compound, symmetry, method, superconducting temperature by anisotropic Eliashberg theory in r2SCAN [K]
Zr6N5, C2/m, anisotropic Eliashberg theory in r²SCAN, 6.7
SrNb7O9, P4/mmm, anisotropic Eliashberg theory in r²SCAN, 0.2